First-principles data

| compound | symmetry | theory | mean shortest distance from Ga to any other atom [Å] |
|---|---|---|---|
| Ga$_5$AlNP$_5$ | No. 8 | r²SCAN | 2.168 |